First-principles data

DFT (r2SCAN) predicts that Al3 Mg1 Y5 [P6_3/mcm, hexagonal] has an electronic DOS at the Fermi energy of 0.80 per eV per atom.
DFT (r2SCAN) gives Ni6Ge2Sb [P-62m] an electronic DOS at the Fermi energy of 0.32 per eV per atom.
DFT (r2SCAN) predicts that Ba1 Ca2 Ir1 O5 [Immm, orthorhombic] has an electronic DOS at the Fermi energy of 0.21 per eV per atom.
r²SCAN+rVV10 gives InBi3 [C222] an electronic DOS at the Fermi energy of 0.47 per eV per atom.
DFT (r2SCAN) gives LaPd7 [Fm-3m] an electronic DOS at the Fermi energy of 0.89 per eV per atom.
DFT (r2SCAN) predicts that As1 Se1 Y2 [R-3m, rhombohedral] has an electronic DOS at the Fermi energy of 0.34 per eV per atom.
r²SCAN+rVV10 gives Sb2 Se1 Sn4 Te1 [Fmm2, orthorhombic] an electronic DOS at the Fermi energy of 0.44 per eV per atom.
r²SCAN+rVV10 gives Sn1 Te2 [Pbca, orthorhombic] an electronic DOS at the Fermi energy of 0.17 per eV per atom.
DFT (r2SCAN) predicts that Fr3PoF8 [I-42m] has an electronic DOS at the Fermi energy of 0.038 per eV per atom.
DFT (r2SCAN) gives Al1 La4 Mg3 [R-3m, rhombohedral] an electronic DOS at the Fermi energy of 1.09 per eV per atom.